Computed values

According to VASP (PBEsol), strained Si:Ga ([Ga] = 3×10¹⁶ cm⁻³, ε = +0.3%) (remark: the next with an even envelope) has a splitting to the next level of 20.0 meV.